As<sub>2</sub>InK<sub>2</sub>Li (space group Cmce) by r²SCAN + spin-orbit coupling => spin-orbit-induced spin splitting in the valence band 0.00 meV, α (VB spin splitting) 0.00 eV Å, energy separation of the spin-split conduction bands 0.00 meV, spin-splitting parameter α of the conduction band 0.00 eV Å
IK<sub>2</sub>N<sub>3</sub> (space group P4/mbm) by r²SCAN + spin-orbit coupling => spin-orbit-induced spin splitting in the valence band 0.00 meV, α (VB spin splitting) 0.00 eV Å, energy separation of the spin-split conduction bands 0.00 meV, spin-splitting parameter α of the conduction band 0.00 eV Å
Bi<sub>3</sub>Cl<sub>4</sub>LaO<sub>4</sub> (space group Amm2) by r²SCAN + spin-orbit coupling => spin-orbit-induced spin splitting in the valence band 12 meV, α (VB spin splitting) 0.19 eV Å, energy separation of the spin-split conduction bands 56 meV, spin-splitting parameter α of the conduction band 0.84 eV Å
PRhTe (space group Pbca) by r²SCAN + spin-orbit coupling => spin-orbit-induced spin splitting in the valence band 0.00 meV, α (VB spin splitting) 0.00 eV Å, energy separation of the spin-split conduction bands 0.00 meV, spin-splitting parameter α of the conduction band 0.00 eV Å
Cs<sub>3</sub>MoS<sub>3</sub> (space group C2/m) by r²SCAN + spin-orbit coupling => spin-orbit-induced spin splitting in the valence band 0.00 meV, α (VB spin splitting) 0.00 eV Å, energy separation of the spin-split conduction bands 0.00 meV, spin-splitting parameter α of the conduction band 0.00 eV Å
HfO<sub>6</sub>Sr<sub>2</sub>Zr (space group Fm-3m) by r²SCAN + spin-orbit coupling => spin-orbit-induced spin splitting in the valence band 0.00 meV, α (VB spin splitting) 0.00 eV Å, conduction-band split-off energy 0.15 eV, energy separation of the spin-split conduction bands 0.00 meV, spin-splitting parameter α of the conduction band 0.00 eV Å
CsTlTiO3 (space group Cmcm) by r²SCAN + spin-orbit coupling => spin-orbit-induced spin splitting in the valence band 0.00 meV, α (VB spin splitting) 0.00 eV Å, energy separation of the spin-split conduction bands 0.00 meV, spin-splitting parameter α of the conduction band 0.00 eV Å
H<sub>7</sub>Sr<sub>3</sub>Tc (space group P6<sub>3</sub>/mmc) by r²SCAN + spin-orbit coupling => spin-orbit-induced spin splitting in the valence band 0.00 meV, α (VB spin splitting) 0.00 eV Å, energy separation of the spin-split conduction bands 0.00 meV, spin-splitting parameter α of the conduction band 0.00 eV Å
F<sub>6</sub>K<sub>4</sub>Zn (space group R-3c) by r²SCAN + spin-orbit coupling => spin-orbit-induced spin splitting in the valence band 0.00 meV, α (VB spin splitting) 0.00 eV Å, energy separation of the spin-split conduction bands 0.00 meV, spin-splitting parameter α of the conduction band 0.00 eV Å
Ag10Si3S11 (space group P-1) by r²SCAN + spin-orbit coupling => spin-orbit-induced spin splitting in the valence band 0.00 meV, α (VB spin splitting) 0.00 eV Å, energy separation of the spin-split conduction bands 0.00 meV, spin-splitting parameter α of the conduction band 0.00 eV Å
YWN3 (space group P21/m) by r²SCAN + spin-orbit coupling => spin-orbit-induced spin splitting in the valence band 0.00 meV, α (VB spin splitting) 0.00 eV Å, energy separation of the spin-split conduction bands 0.00 meV, spin-splitting parameter α of the conduction band 0.00 eV Å
C<sub>9</sub>H<sub>14</sub>Cl<sub>2</sub>OTi (space group P2<sub>1</sub>) by r²SCAN + spin-orbit coupling => spin-orbit-induced spin splitting in the valence band 0.00 meV, energy separation of the spin-split conduction bands 0.00 meV
Ca3SnSi2O9 (space group P21/c) by r²SCAN + spin-orbit coupling => spin-orbit-induced spin splitting in the valence band 0.00 meV, α (VB spin splitting) 0.00 eV Å, energy separation of the spin-split conduction bands 0.00 meV, spin-splitting parameter α of the conduction band 0.00 eV Å
Mg<sub>3</sub>MoO<sub>6</sub> (space group R-3) by r²SCAN + spin-orbit coupling => spin-orbit-induced spin splitting in the valence band 0.00 meV, α (VB spin splitting) 0.00 eV Å, energy separation of the spin-split conduction bands 0.00 meV, spin-splitting parameter α of the conduction band 0.00 eV Å
Rb2Li14Hf3O14 (space group Immm) by r²SCAN + spin-orbit coupling => spin-orbit-induced spin splitting in the valence band 0.00 meV, α (VB spin splitting) 0.00 eV Å, energy separation of the spin-split conduction bands 0.00 meV, spin-splitting parameter α of the conduction band 0.00 eV Å
C<sub>13</sub>H<sub>17</sub>NO<sub>3</sub> (space group Cc) by r²SCAN + spin-orbit coupling => spin-orbit-induced spin splitting in the valence band 0.00 meV, energy separation of the spin-split conduction bands 0.00 meV